DFT results

| Formula | Symmetry | Theory | Mean shortest distance from Se to any other atom [Å] |
|---|---|---|---|
| FrRbSe₄ | C2/m, no. 12 | DFT-PBEsol | 2.362 |